DFT results

| Compound | Space group | Theory | Result |
|---|---|---|---|
| Ta₂NbV₃N₆ | P31m | PET-MAD-S 1.6 (machine-learned potential) | unit cell volume (Z = 1) 141.0 Å³ |
| SrY2Fe2O7 | P42/mnm | r2SCAN+U | cell volume 590.4 Å³; number of formula units Z 4 |
| Zr₃TiPd₁₂ | P-3m1 | r2SCAN+D3(BJ)-ATM | volume of the conventional unit cell 249.2 Å³; number of formula units Z 1 |
| TaRe₄N₃ | P-6m2 | DFT-r2SCAN | unit cell volume (8 atoms) 90.16 Å³ |
| HfZr₂Ru₃Ge₂Si | Amm2 | DFT-HSE06 | unit cell volume (18 atoms) 287.4 Å³ |
| Zn₈Al | I4/mmm | DFT-r2SCAN | conventional cell volume 262.4 Å³; number of formula units Z 2 |
| Tm₃O₄Br | Cmcm | DFT-PBE | volume of the unit cell (32 atoms) 534.7 Å³ |
| AuAgIn | F-43m | RPBE | unit cell volume 285.8 Å³; number of formula units Z 4; volume per atom 23.82 Å³ |
| Pd7Hg | Fm-3m | GFN1-xTB (tight binding) | unit-cell volume (32 atoms) 503.9 Å³; volume per atom 15.75 Å³ |
| Sr2Ca2IBr7 | Cm | r2SCAN+D3(BJ) | volume of the unit cell (24 atoms) 866.8 Å³ |
| In2SbAs | P3m1 | PET-OMat-S (machine-learned potential) | unit cell volume 132.5 Å³; number of formula units Z 1 |
| PtSn₄ | Ccce | DFT-PBE | unit-cell volume (20 atoms) 492.8 Å³; volume per atom 24.64 Å³ |